Computed values

Within evGW@r2SCAN, In6S2OSe6 [Imm2, #44] is found to have a theoretical bandgap energy of 2.56 eV. Sc2Si4O11 [P-1, #2] (uniaxial strain ∥ [100]: -1.6%) was studied in TASK, where its theoretical bandgap energy equals 5.61 eV. V4InGeN2 [P-6m2] was studied in r²SCAN, where its theoretical bandgap energy equals 0.00 eV. Zn5TeSe4 [I-4m2, #119] was studied in DD-r2SCANH with spin-orbit coupling, where its theoretical bandgap energy equals 2.26 eV.